Calculated properties

monoclinic SnTiW₂S₈ (C2/m) by r2SCAN+D3(BJ) => volume of the unit cell 484.9 Å³, number of formula units Z 2
1T-NiTe2 (P-3m1) by rVV10 => unit cell volume (Z = 1) 72.03 Å³, volume per atom 24.01 Å³
In3P2As (P3m1) by PET-OMat-S (machine-learned potential) => cell volume (6 atoms) 164.9 Å³
rhombohedral FeV₃Si₄ (R3) by MACE-MPA-0 (machine-learned potential) => volume of the unit cell (hexagonal axes) 302.7 Å³, number of atoms in the cell 24
orthorhombic Cu₂Ge₄SiSe₇ (Imm2) by r2SCAN => volume of the conventional unit cell 647.1 Å³, number of atoms in the cell 28
monoclinic AlInO₃ (Cm) by PBEsol => unit cell volume 222.1 Å³, number of atoms in the cell 20
orthorhombic Mo₃Nb (Immm) by r2SCAN => unit cell volume 129.3 Å³, number of formula units Z 2, volume per atom 16.16 Å³
ScInSi2O7 (C2) by PW91 => unit-cell volume 266.4 Å³, number of formula units Z 2, volume per atom 12.11 Å³
tetragonal Sn₂O (I4₁/amd) by PBE+D3(BJ) => cell volume (12 atoms) 239.6 Å³
orthorhombic Al₂Co₃Pt₃ (Pmmm) by PBEsol => volume of the unit cell 103.4 Å³, number of formula units Z 1
rhombohedral Pb₃GeS₃Se (R3m) by PBEsol => conventional cell volume (hexagonal axes) 589.4 Å³, number of formula units Z 3
Ga2Al3Ge3Te4 (P-3m1) by r2SCAN+rVV10 => cell volume 671.8 Å³, number of formula units Z 2, volume per atom 27.99 Å³
orthorhombic Al₄CuPtBa₂ (Amm2) by HSEsol => cell volume (16 atoms) 376.0 Å³
cubic Zr₃Ru₄Ge (Im3̄m) by rev-vdW-DF2 => volume of the conventional unit cell 260.8 Å³, number of atoms in the cell 16
monoclinic TaPb₂LaO₆ (C2/m) by PET-OMat-S (machine-learned potential) => conventional cell volume 316.8 Å³, number of formula units Z 2, volume per atom 15.84 Å³
cubic Mg₄GeP₄ (P4̄3m) by r2SCAN => volume of the conventional unit cell (9 atoms) 196.5 Å³